Computed values

compound, space group, theory, remark, result
AsLa2S, No. 123, r²SCAN+rVV10, -, CIELAB lightness 55; a* value -5; b* value -4; chroma C* 6
Ca2Ni3Ir, R-3m, DFT (r2SCAN), -, modulus of rigidity 55.9 GPa; Young's modulus E 145 GPa; Poisson's coefficient ν 0.30; theoretical density 7.93 g/cm³; bulk modulus 121 GPa; elastic anisotropy index Aᵁ 0.19
MnNbRhRu, No. 216, DFT (r2SCAN), -, density of states at the Fermi level 0.20 per eV per atom
Ag2Ca5Sb, No. 140, DFT (r2SCAN), "metallic, and in good metals electrons carry most of the heat", B/G 1.94; P-wave velocity V_P 3.93 km/s; shear wave velocity 2.18 km/s; Debye velocity 2.42 km/s; Debye temperature 233 K; minimum lattice thermal conductivity 0.48 W/(m·K)
BaF6InMo, No. 147, r²SCAN+U, -, principal EFG component V_zz at the Ba site 6.66 ×10²¹ V/m²; Ba quadrupolar asymmetry parameter η_Q 0.00; magnitude of the Ba quadrupole coupling constant 38.0 MHz; highest nuclear quadrupole resonance frequency of barium 19.0 MHz; principal EFG component V_zz at the Mo site 2.89 ×10²¹ V/m²; Mo quadrupolar asymmetry parameter η_Q 0.00
CaO3Sb, No. 148, DFT (r2SCAN), -, theoretical density 5.106 g/cm³; mean nearest-neighbor separation 2.094 Å; a-axis lattice constant 5.820 Å; lattice parameter c 13.96 Å; average Sb-site bond length (6 nearest neighbors) 2.136 Å
O3Rb2Sn2, No. 199, hybrid DFT (HSE06), -, calculated min. direct gap 2.07 eV
BaI6KRbSn, No. 146, r²SCAN+SOC, -, formation energy -1.6 eV per atom